Calculated properties

RbNaHgCl4 [P2_1, No. 4] / r2SCAN+rVV10 / volume of the conventional unit cell (14 atoms): 396.8 Å³ / volume per atom: 28.34 Å³
CsSi2BO6 [P1] / r2SCAN / volume of the conventional unit cell: 134.6 Å³ / number of formula units Z: 1
SmCo3B2 [P6/mmm] / MACE-MPA-0 (machine-learned potential) / volume of the conventional unit cell: 66.00 Å³ / number of formula units Z: 1
Cd3S2Se [I-4m2, No. 119] / LDA / volume of the conventional unit cell (Z = 2): 304.9 Å³
Mn3Bi2Sb [P6_3/mmc, No. 194] / r2SCAN / volume of the conventional unit cell: 282.7 Å³ / number of formula units Z: 2 / volume per atom: 23.56 Å³
SrAu2Al2 [P4/nmm, No. 129] / r2SCAN / volume of the conventional unit cell (10 atoms): 212.3 Å³ / volume per atom: 21.23 Å³
LiTl2LuF6 [Fm-3m, No. 225] / r2SCAN / volume of the conventional unit cell (Z = 4): 609.6 Å³
ordered Hg0.5Zn0.5S0.75Se0.25 [Pm, No. 6] / PBE / volume of the conventional unit cell (8 atoms): 194.1 Å³